r²SCAN+rVV10 predicts that CaAgBi₂ (P4/nmm) has a shear elastic modulus of 18.0 GPa, a modulus of elasticity in tension of 48.1 GPa, a Poisson ratio of 0.34, a ρ_calc of 8.80 g cm⁻³, a hydrostatic bulk modulus of 48.5 GPa and an A^U of 0.35.